First-principles data

HfCo2 (space group P63/mmc), (10-13) surface by r2SCAN meta-GGA → surface energy 2.41 J/m2
CaBeBCN (space group P4/mbm) by r2SCAN meta-GGA → net moment 0.00 μB/atom
ErP3O9 (space group Cc) by r2SCAN meta-GGA → distance to the next valence band 0.00 eV
YCu2Si2(100) surface (space group I4/mmm), 7.9 Å film by OFR2 (remark: doubtful: it includes the strain energy of another functional's geometry) → surface energy 1.77 J/m2
Ga2Se3(10-10) surface (space group R-3c) by r2SCAN meta-GGA → surface ionization energy 6.14 eV
SrIrAl4Si2 (space group P4/mmm) by r2SCAN meta-GGA → plasma frequency 3.39 eV, rms Fermi velocity 6.21 ×10⁵ m/s, resistivity times mean free path 28.3 ×10⁻¹⁶ Ω m², lowest plasma frequency 2.86 eV, highest plasma frequency 3.63 eV, resistivity times mean free path along best axis 24.9 ×10⁻¹⁶ Ω m²
CaRh2Ga (space group P63/mmc) by r2SCAN meta-GGA → colour CIELAB (L*) 83, colour CIELAB (a*) -2, colour CIELAB (b*) 6, colour CIELAB (C*) 6
ZrTi4In (space group Cmmm) by r2SCAN meta-GGA → field gradient Vzz (Zr) -2.75 ×10²¹ V/m², field gradient's asymmetry (Zr) 0.27, quadrupole coupling size (Zr) 11.7 MHz, highest NQR line (Zr) 3.46 MHz, field gradient Vzz (In) 7.74 ×10²¹ V/m², field gradient's asymmetry (In) 0.05
Pd12Cu6Se (space group R-3) by r2SCAN meta-GGA → resistivity times mean free path along worst axis 20.1 ×10⁻¹⁶ Ω m²
La3Ag4Al2 (space group C2/m) by r2SCAN meta-GGA → unscreened plasma energy of free electrons 3.22 eV, least unscreened plasma energy over polarisations 2.67 eV, lowest plasmon 11.52 eV, plasmonic quality −ε1/ε2 at 633 nm 0.58, sunlight absorbed by an opaque piece 38 %, daylight through a 10 nm film 35 %
Ba2CuPO (space group P21/m) by r2SCAN meta-GGA → field gradient Vzz (Cu) 14.0 ×10²¹ V/m², field gradient's asymmetry (Cu) 0.26, quadrupole coupling size (Cu) 74.5 MHz, highest NQR line (Cu) 37.7 MHz, field gradient Vzz (P) -1.99 ×10²¹ V/m², field gradient's asymmetry (P) 0.61
Na4MgSi2Se6 (space group C2), n-type conduction by HSE06 with spin–orbit coupling → Seebeck coefficient at 900 K (doping 1e+18 per cm³) -709 μV/K, Seebeck coefficient at 900 K (doping 1e+19 per cm³) -510 μV/K, Seebeck coefficient at 900 K (doping 1e+20 per cm³) -314 μV/K, Seebeck coefficient at 900 K (doping 1e+21 per cm³) -127 μV/K